Calculated properties

r²SCAN gives Ni2ZnGa [Fm-3m] a colour CIELAB (L*) of 75, a colour CIELAB (a*) of -3, a colour CIELAB (b*) of 19 and a colour CIELAB (C*) of 19. r²SCAN predicts that trigonal Cu2In2Mg [P-3m1, #164] has a colour CIELAB (L*) of 84, a colour CIELAB (a*) of -3, a colour CIELAB (b*) of -6 and a colour CIELAB (C*) of 6. r²SCAN gives orthorhombic Ga2Pt3Sb [Cmcm, #63] a colour CIELAB (L*) of 78, a colour CIELAB (a*) of 4, a colour CIELAB (b*) of 1 and a colour CIELAB (C*) of 4. r²SCAN predicts that orthorhombic B4RuY [Pbam, #55] has a colour CIELAB (L*) of 72, a colour CIELAB (a*) of -2, a colour CIELAB (b*) of 0.00 and a colour CIELAB (C*) of 2.